First-principles data

ordered Ba₀.₅Sr₀.₅Au₂ in #191 | DFT (r2SCAN) | Drude plasma frequency: 4.46 eV | √⟨v_F²⟩: 8.55 ×10⁵ m/s | ρ·λ: 21.9 ×10⁻¹⁶ Ω m² | minimum plasma energy ħω_p: 3.20 eV | maximum plasma frequency: 4.97 eV | electrical resistivity times electron mean free path (ρ·λ) for transport along the best axis: 17.8 ×10⁻¹⁶ Ω m²
Sc3InSe in P21/m | DFT (r2SCAN) | Drude plasma frequency: 1.89 eV | √⟨v_F²⟩: 2.33 ×10⁵ m/s | ρ·λ: 33.5 ×10⁻¹⁶ Ω m² | minimum plasma energy ħω_p: 1.30 eV | maximum plasma frequency: 2.60 eV | electrical resistivity times electron mean free path (ρ·λ) for transport along the best axis: 17.8 ×10⁻¹⁶ Ω m²
Ba6IrAu2 in Pnnm | DFT (r2SCAN) | Drude plasma frequency: 1.87 eV | √⟨v_F²⟩: 3.41 ×10⁵ m/s | ρ·λ: 51.6 ×10⁻¹⁶ Ω m² | minimum plasma energy ħω_p: 1.74 eV | maximum plasma frequency: 2.01 eV | electrical resistivity times electron mean free path (ρ·λ) for transport along the best axis: 47.2 ×10⁻¹⁶ Ω m²
Sc₂Ru₂Si₂C in #12 | DFT (r2SCAN) | Drude plasma frequency: 3.05 eV | √⟨v_F²⟩: 3.30 ×10⁵ m/s | ρ·λ: 20.0 ×10⁻¹⁶ Ω m² | minimum plasma energy ħω_p: 2.69 eV | maximum plasma frequency: 3.47 eV | electrical resistivity times electron mean free path (ρ·λ) for transport along the best axis: 16.3 ×10⁻¹⁶ Ω m²
Ba2PdAu4Ge3 in P-4m2 | DFT (r2SCAN) | Drude plasma frequency: 3.84 eV | √⟨v_F²⟩: 5.17 ×10⁵ m/s | ρ·λ: 18.5 ×10⁻¹⁶ Ω m² | minimum plasma energy ħω_p: 2.00 eV | maximum plasma frequency: 4.49 eV | electrical resistivity times electron mean free path (ρ·λ) for transport along the best axis: 14.0 ×10⁻¹⁶ Ω m²
Ca₃Ge₃Si in #12 | DFT (r2SCAN) | Drude plasma frequency: 2.29 eV | √⟨v_F²⟩: 3.44 ×10⁵ m/s | ρ·λ: 36.5 ×10⁻¹⁶ Ω m² | minimum plasma energy ħω_p: 1.63 eV | maximum plasma frequency: 2.99 eV | electrical resistivity times electron mean free path (ρ·λ) for transport along the best axis: 22.9 ×10⁻¹⁶ Ω m²
VTeSe in C2/m | r²SCAN+rVV10 | Drude plasma frequency: 2.19 eV | √⟨v_F²⟩: 3.44 ×10⁵ m/s | ρ·λ: 43.6 ×10⁻¹⁶ Ω m² | minimum plasma energy ħω_p: 0.80 eV | maximum plasma frequency: 3.36 eV | electrical resistivity times electron mean free path (ρ·λ) for transport along the best axis: 22.9 ×10⁻¹⁶ Ω m²
Mg₃Pd₄Ga₇ in #12 | DFT (r2SCAN) | Drude plasma frequency: 4.94 eV | √⟨v_F²⟩: 7.54 ×10⁵ m/s | ρ·λ: 16.1 ×10⁻¹⁶ Ω m² | minimum plasma energy ħω_p: 4.14 eV | maximum plasma frequency: 5.53 eV | electrical resistivity times electron mean free path (ρ·λ) for transport along the best axis: 12.8 ×10⁻¹⁶ Ω m²
LaPdAs in #194 | DFT (r2SCAN) | Drude plasma frequency: 1.10 eV | √⟨v_F²⟩: 3.01 ×10⁵ m/s | ρ·λ: 147 ×10⁻¹⁶ Ω m² | minimum plasma energy ħω_p: 0.56 eV | maximum plasma frequency: 1.28 eV | electrical resistivity times electron mean free path (ρ·λ) for transport along the best axis: 112 ×10⁻¹⁶ Ω m²
BaAg₂VSe₃S in #1 | r²SCAN+rVV10 | Drude plasma frequency: 0.79 eV | √⟨v_F²⟩: 2.55 ×10⁵ m/s | ρ·λ: 225 ×10⁻¹⁶ Ω m² | minimum plasma energy ħω_p: 0.67 eV | maximum plasma frequency: 0.88 eV | electrical resistivity times electron mean free path (ρ·λ) for transport along the best axis: 188 ×10⁻¹⁶ Ω m²
Sc₃Zr₂N₄ in #12 | DFT (r2SCAN) | Drude plasma frequency: 2.88 eV | √⟨v_F²⟩: 3.86 ×10⁵ m/s | ρ·λ: 24.7 ×10⁻¹⁶ Ω m² | minimum plasma energy ħω_p: 2.78 eV | maximum plasma frequency: 2.93 eV | electrical resistivity times electron mean free path (ρ·λ) for transport along the best axis: 21.7 ×10⁻¹⁶ Ω m²
ScAuZnIn in #216 | DFT (r2SCAN) | Drude plasma frequency: 5.63 eV | √⟨v_F²⟩: 8.98 ×10⁵ m/s | ρ·λ: 14.0 ×10⁻¹⁶ Ω m²
BaAu₂InSe₄ in #23 | r²SCAN+rVV10 | Drude plasma frequency: 2.17 eV | √⟨v_F²⟩: 3.94 ×10⁵ m/s | ρ·λ: 45.2 ×10⁻¹⁶ Ω m² | minimum plasma energy ħω_p: 1.89 eV | maximum plasma frequency: 2.36 eV | electrical resistivity times electron mean free path (ρ·λ) for transport along the best axis: 41.3 ×10⁻¹⁶ Ω m²
L12 trinickel aluminide | DFT (r2SCAN) | Drude plasma frequency: 4.49 eV | √⟨v_F²⟩: 4.17 ×10⁵ m/s | ρ·λ: 11.6 ×10⁻¹⁶ Ω m² | spin polarization of the current: 4 %
SrCa₄Rh₂ in #46 | DFT (r2SCAN) | Drude plasma frequency: 2.83 eV | √⟨v_F²⟩: 4.27 ×10⁵ m/s | ρ·λ: 27.6 ×10⁻¹⁶ Ω m² | minimum plasma energy ħω_p: 2.42 eV | maximum plasma frequency: 3.31 eV | electrical resistivity times electron mean free path (ρ·λ) for transport along the best axis: 20.2 ×10⁻¹⁶ Ω m²
AgTe₅ in #8 | r²SCAN+rVV10 | Drude plasma frequency: 2.12 eV | √⟨v_F²⟩: 3.95 ×10⁵ m/s | ρ·λ: 46.5 ×10⁻¹⁶ Ω m² | minimum plasma energy ħω_p: 1.14 eV | maximum plasma frequency: 2.98 eV | electrical resistivity times electron mean free path (ρ·λ) for transport along the best axis: 24.8 ×10⁻¹⁶ Ω m²